HSEsol run on garnet-type Al2Co3O12Si3 (remark: in its own antiferromagnetic order) finished: magnetic moment per atom = 0.00 Bohr magnetons per atom
r2SCAN run on CsMoReTaTe3 (P2_1/m, No. 11) finished: magnetic moment per atom = 0.00 Bohr magnetons per atom
r2SCAN run on Ba2InRuO6 (Fm-3m) finished: magnetic moment per atom = 0.00 Bohr magnetons per atom
r2SCAN run on Al3Fe10Pt17 (P2/m, No. 10) finished: magnetic moment per atom = 1.21 Bohr magnetons per atom
r²SCAN+rVV10 run on Ag3NbSe4 (P-43m) finished: magnetic moment per atom = 0.00 Bohr magnetons per atom
r2SCAN run on Cu24Mo4PtSe32Ti3 (Cm, No. 8) (remark: the magnetic order is undecided) finished: magnetic moment per atom = 0.03 Bohr magnetons per atom
r²SCAN+rVV10 run on ClPaRbSe2 (P2_1/m, No. 11) finished: magnetic moment per atom = 0.00 Bohr magnetons per atom
revTPSS run on Ga3In8MgN8Ni28 (Pm, No. 6) finished: magnetic moment per atom = 0.00 Bohr magnetons per atom
r²SCAN+rVV10 run on B2FePt (Amm2, No. 38), in the FeCoB2 lattice finished: magnetic moment per atom = 0.28 Bohr magnetons per atom
WC run on CoRh4Ti5 (P4/mmm, No. 123) (remark: doubtful) finished: magnetic moment per atom = 0.06 Bohr magnetons per atom
r²SCAN+rVV10 run on Al3PS3 (Pmn2_1, No. 31) finished: magnetic moment per atom = 0.00 Bohr magnetons per atom
OFR2 run on C2N2TiW3 (P3m1, No. 156) finished: magnetic moment per atom = 0.09 Bohr magnetons per atom
r2SCAN run on Cr2Ni3Pt3 (Pmmm) finished: magnetic moment per atom = 0.57 Bohr magnetons per atom
mBEEF run on CrPt3 (I4/mmm) finished: magnetic moment per atom = 0.69 Bohr magnetons per atom [experiment: CrPt3 (Cu3Au type, Pm-3m): saturation moment per atom = 0.545 μB (0 K, ordered state)]
r²SCAN0 run on rock salt vanadium(II) oxide (Fm-3m, No. 225) (remark: in its own antiferromagnetic order) finished: magnetic moment per atom = 0.00 Bohr magnetons per atom
LDA run on U2N2Te (I4/mmm), (101) surface, 3.7 Å film finished: magnetic moment per atom = 0.80 Bohr magnetons per atom